With r²SCAN, we obtain for monoclinic Rb$_{2}$Se$_{2}$O$_{7}$ in C2/c, No. 15 a m$_{e}$* of 0.76 m_e.
Calculations on rhombohedral nickel selenide (Ni$_{6}$Se) in R$\bar{3}$m, No. 166 with PBEsol yield a V/N of 11.0 Å³/atom.